Computed values

According to r²SCAN and r²SCAN+rVV10, 1T-platinum disulfide in P-3m1, No. 164 has a static relative permittivity of 16.2.

When Ag3Sn (Pmmn) is measured, the band gap is 0 eV (a metal, no gap). At the optB88-vdW level, Ag3Sn in P63/mmc, No. 194 shows a calculated electronic band gap of 0.00 eV.

At the DFT-HSE06 level, NaMo2O2Cl6 in C2/m, No. 12 shows a max. abs. magnetic moment per Mo atom (within atomic spheres) of 0.77 Bohr magnetons and a max. abs. magnetic moment per O atom (within atomic spheres) of 0.13 Bohr magnetons.

According to DFT-r2SCAN, Cs2NiCdH6 in Fm-3m, No. 225 has an energy above the ground-state hull of 78 meV/atom, an E_coh per atom of 2.27 eV/atom and a mass per unit volume of 4.24 g cm⁻³.

At the r²SCAN+U level, Ca2AlVO5 in Cm shows a c_v at 298 K of 0.711 J/g·K.

According to DFT-r2SCAN, VRu2Rh in P4/mmm, No. 123 has a shear modulus G of 153 GPa, a Young's modulus E of 392 GPa, a Poisson ratio of 0.28, a mass per unit volume of 11 g cm⁻³, an inverse volume compressibility of 295 GPa and a universal anisotropy of 0.87.

According to r²SCAN+U, Tl4PuO5 in I4/m has a number of 6s electrons per thallium atom in filled states of 1.7, a centre of gravity of the occupied Tl 6s states with respect to the top of the valence band of -3.87 eV, a number of 6p electrons per thallium atom in filled states of 0.7, a centre of gravity of the occupied Tl 6p states with respect to the top of the valence band of -3.36 eV, a number of 6d electrons per plutonium atom in filled states of 1.7 and a centre of gravity of the occupied Pu 6d states with respect to the top of the valence band of -4.41 eV.

According to DFT-PBEsol, Pd3Ag in Cmmm, No. 65 has an average DOS within approximately ±0.4 eV of the Fermi level of 1.107 states/eV per atom.

According to DFT-r2SCAN, Ag4Au4In in I4/mmm, No. 139 has a mean Ag Bader volume of 16.5 Å3, a mean Au Bader volume of 19.4 Å3 and a mean In Bader volume of 16.6 Å3.

According to DFT-r2SCAN, TiFeAl2 in F-43m (at 300 K) has a phonon frequency below which 50% of the heat is carried of 117 cm^-1 and a phonon frequency below which 90% of the heat is carried of 189 cm^-1.

At the DFT-r2SCAN level, Mg2In3TiS8 in R-3m, No. 166 shows an electric field gradient V_zz at Mg of 0.31 ×10²¹ V/m², an electric field gradient asymmetry η at the magnesium nucleus of 0.00, an abs(C_Q) for Mg of 1.48 MHz, a highest Mg NQR frequency of 0.445 MHz, an electric field gradient V_zz at In of -2.02 ×10²¹ V/m² and an electric field gradient asymmetry η at the indium nucleus of 0.14.

According to derived from HSE06, and from the Bethe-Salpeter equation (on r²SCAN's bands, from G0W0's gap), with any spin-orbit correction, sodium orthoniobate (Na3NbO4) in C2/m, No. 12 has an excitation energy of the lowest optically active exciton, including any spin-orbit correction of 5.19 eV.

At the HSE06 + SOC level, CB electrons in Cd3Te2Se in Cc, No. 9 shows a (S²σ/τ)_max at T = 300 K of 1.2 ×10¹⁰ W/(m K² s), a (S²σ/τ)_max at T = 600 K of 3.4 ×10¹⁰ W/(m K² s) and a (S²σ/τ)_max at T = 900 K of 6.1 ×10¹⁰ W/(m K² s).

At the r²SCAN + SOC level, holes in BaSbF5 in Pbcm shows a Seebeck coefficient (1e+18 cm⁻³ doping, 600 K) of 703 μV/K, a Seebeck coefficient (1e+19 cm⁻³ doping, 600 K) of 505 μV/K, a Seebeck coefficient (1e+20 cm⁻³ doping, 600 K) of 308 μV/K and a Seebeck coefficient (1e+21 cm⁻³ doping, 600 K) of 128 μV/K.

At the N12 level, Cd3Hg3Se5Te in P3m1, No. 156 shows a modulus of rigidity (Hill average) of 15.19 GPa, a Young's modulus E in the Hill approximation of 40.99 GPa, a c11 of 70.42 GPa, a c12 of 35.34 GPa, a c13 of 30.45 GPa and a c33 of 74.63 GPa.

According to DFT-r2SCAN, D022 VAl3 in I4/mmm (at 600 K) has a size of cubic forces relative to harmonic forces in per cent for classical thermal motion of 16, a Γ_4ph as a percentage of Γ_total for heat-carrying phonons of 23 and a percentage contribution of tunneling to thermal conductivity of 2.

According to DFT-PBEsol, MoW3N8 in P-6m2, No. 187 has a volume per atom of 9.4 A^3/atom.

According to DFT-r2SCAN, Fe4CoAl5 in P4/mmm, No. 123 has a bulk modulus B_0 of 144 GPa.

According to r²SCAN+U, Cs2Ni3F8 in C2/m, No. 12 has a Bader partial charge averaged over Cs sites of 0.93 e, a Bader partial charge averaged over Ni sites of 1.48 e and a Bader partial charge averaged over F sites of -0.79 e.

According to r²SCAN+rVV10, C10H16CoN2O4S4 in P21/c has a H–O nearest-neighbor distance of 0.99 angstrom, a H–C nearest-neighbor distance of 1.08 angstrom, a N–O nearest-neighbor distance of 1.34 angstrom, a closest C–C contact distance of 1.35 angstrom, a N–C nearest-neighbor distance of 1.35 angstrom and a C–S nearest-neighbor distance of 1.69 angstrom.

At the DFT-r2SCAN level, the LiIrSi2O6 (021) surface in C2/c, No. 15 shows a surface formation energy of 1.40 J/m².

According to DFT-HSE06, a slab model of the (11-20) surface of Li2TlAsI6 (about 11 Å thick (on the ordered crystal's own axes)) has an ionisation energy of 6.49 eV.

At the DFT-HSE06 level, Ru migration by the interstitial mechanism in Y2O3 in Ia-3 (bixbyite, charge +1, unpaired electrons: 1) (remark: If the spin changes on the way, to 3 unpaired electrons, the barrier in r2SCAN could be as low as 2.10 eV; If the spin changes on the way, to 3 unpaired electrons, the barrier in HSE06 could be as low as 2.14 eV) shows a migration barrier for 3D diffusion of 2.38 eV.

According to DFT-r2SCAN, GaAl4PSb4 in R3m, No. 160 (+1% biaxial strain in the (0001) plane) has a strain perpendicular to the (0001) plane of -0.484 %.